Computed values

Task: estimate the SevenNet-0 (machine-learned potential) result for SrCuPt (Imma).
Answer: cell volume V (Z = 4) 234.4 Å³ and volume per atom 19.53 Å³

Task: estimate the DFT-PBEsol result for kagome CoSn.
Answer: unit cell volume 98.34 Å³, number of atoms in the cell 6 and volume per atom 16.39 Å³